{"compound": "PbTiO2Te", "space_group": "I4mm", "method": "PET-OMAD-S (machine-learned potential)", "volume of the conventional unit cell [Å³]": 171.3, "number of atoms in the cell": 10}
{"compound": "Nb4VCr", "space_group": "Amm2", "method": "PET-OMat-S (machine-learned potential)", "conventional cell volume [Å³]": 197.5, "number of atoms in the cell": 12, "volume per atom [Å³]": 16.46}
{"compound": "cubic CsTaO3", "method": "r²SCAN", "unit cell volume [Å³]": 69.74, "number of atoms in the cell": 5, "volume per atom [Å³]": 13.95}
{"compound": "LaPdBi", "space_group": "F-43m", "method": "r2SCAN+rVV10", "volume of the conventional unit cell [Å³]": 326.8, "number of formula units Z": 4}
{"compound": "Y6As4PBi", "space_group": "C2/m", "method": "GGA-PBEsol", "unit cell volume [Å³]": 587.6, "number of formula units Z": 2, "volume per atom [Å³]": 24.48}
{"compound": "α-cristobalite SiO2", "space_group": "P43212", "method": "non-SCC DFTB (tight binding)", "unit-cell volume (Z = 4) [Å³]": 162.2}
{"compound": "Rb2NiVCl6", "space_group": "Fm-3m", "method": "GGA-PBE", "unit cell volume (Z = 4) [Å³]": 975.2}
{"compound": "C40 TiSi2", "method": "LDA", "unit cell volume [Å³]": 122.4, "number of formula units Z": 3}
{"compound": "Mg2Zn2SiGeO8", "space_group": "Cm", "method": "r²SCAN", "unit-cell volume [Å³]": 319.8, "number of atoms in the cell": 28}
{"compound": "Li4Mg3O5", "space_group": "R-3m", "method": "r²SCAN", "conventional cell volume (hexagonal axes) [Å³]": 307.4, "number of atoms in the cell": 36}
{"compound": "BaSrTa2N2O4", "space_group": "I4mm", "method": "r²SCAN", "unit cell volume [Å³]": 277.6, "number of formula units Z": 2}
{"compound": "Zr3Bi", "space_group": "P6_3/mmc", "method": "r²SCAN", "cell volume [Å³]": 183.8, "number of formula units Z": 2, "volume per atom [Å³]": 22.98}
{"compound": "Mg2CdI6", "space_group": "C2/m", "method": "r2SCAN+D3(BJ)", "volume of the conventional unit cell [Å³]": 631.2, "number of atoms in the cell": 18, "volume per atom [Å³]": 35.06}
{"compound": "Na2VO2N", "space_group": "Cmc21", "method": "r2SCAN+rVV10", "conventional cell volume (Z = 4) [Å³]": 333.8, "volume per atom [Å³]": 13.91}
{"compound": "CoGe", "space_group": "P6/mmm", "method": "r²SCAN", "cell volume V (6 atoms) [Å³]": 80.76}
{"compound": "Cs2LiTiCl6", "space_group": "P-3m1", "method": "HSE06", "unit-cell volume (Z = 1) [Å³]": 289.2, "volume per atom [Å³]": 28.92}
{"compound": "ThAl", "space_group": "Cmcm", "method": "AM05", "unit cell volume [Å³]": 207.2, "number of formula units Z": 4, "volume per atom [Å³]": 25.90}
{"compound": "GeNb2O6", "space_group": "C2/c", "method": "r²SCAN", "cell volume (Z = 4) [Å³]": 455.8}
{"compound": "HfZr2TiO8", "space_group": "P-4m2", "method": "GGA-PBEsol", "unit cell volume [Å³]": 128.2, "number of atoms in the cell": 12}
{"compound": "SrIrRhO6", "space_group": "P312", "method": "GGA-PBEsol", "conventional cell volume [Å³]": 122.9, "number of formula units Z": 1}
{"compound": "rhombohedral TiF3", "space_group": "R-3c", "method": "rVV10", "volume of the unit cell (hexagonal axes, 24 atoms) [Å³]": 364.8, "volume per atom [Å³]": 15.20}
{"compound": "NbTiN2", "space_group": "R3m", "method": "GGA-PBEsol", "cell volume V (hexagonal axes, Z = 3) [Å³]": 149.2, "volume per atom [Å³]": 12.44}
{"compound": "RbNa2SbCl6", "space_group": "R3", "method": "r2SCAN+rVV10", "unit cell volume (hexagonal axes) [Å³]": 845.4, "number of formula units Z": 3, "volume per atom [Å³]": 28.18}
{"compound": "Pd", "space_group": "R-3m", "method": "r²SCAN", "unit cell volume (hexagonal axes) [Å³]": 134.6, "number of atoms in the cell": 9}